| formula | space group | system | method | remark | result |
|---|---|---|---|---|---|
| amorphous Ta76Zr24 oxide | - | - | r2SCAN with HSE06's shift | a learned potential made the glass | calculated Tauc gap 4.676 eV; real part of the refractive index at 633 nm 2.123 |
| Cd2ZnO3 | Imm2 | - | r2SCAN | - | phonon contribution to the Helmholtz free energy (T = 50 K) 50 meV/atom; phonon contribution to the Helmholtz free energy (T = 100 K) 47 meV/atom; phonon contribution to the Helmholtz free energy (T = 200 K) 31 meV/atom; phonon contribution to the Helmholtz free energy (T = 600 K) -105 meV/atom; phonon contribution to the Helmholtz free energy (T = 1000 K) -311 meV/atom |
| orthorhombic MgZrPd$_2$ | #65 | (100) plane strained biaxially by +4.5% | PBEsol | - | volume 17.5 Å^3/atom |
| orthorhombic BaPt$_2$Al | #62 | - | r2SCAN | - | E$_f$ -0.86 eV per atom |
| tetragonal InGeSbO$_6$ | #102 | - | r2SCAN | signs depend on the cell's orientation | piezoelectric coefficient d$_{15}$ 1.4 pC/N; piezoelectric coefficient d$_{31}$ 0.2 pC/N; piezoelectric coefficient d$_{33}$ -0.2 pC/N |
| tetragonal NaPbPdF$_6$ | #102 | - | r2SCAN | - | local magnetic moment on Pd 0.63 μB |
| CsKLiCl3 | Cmcm | - | r2SCAN+rVV10 | - | volume 30.7 Å^3/atom |
| orthorhombic K$_5$VO$_4$F$_2$ | #38 | - | r2SCAN | - | minimum V–O interatomic distance 1.72 Å; minimum K–O interatomic distance 2.58 Å; minimum K–F interatomic distance 2.59 Å |